Computed values

a model fitted to full electron-phonon transport (PBEsol, on bands fitted to HSE06's, with spin-orbit coupling) predicts that 3R-zirconium(II) chloride [R3m] has a best power factor with electrons, as a mean over directions, by a model fitted to full matrix elements of 20 μW/(cm K²).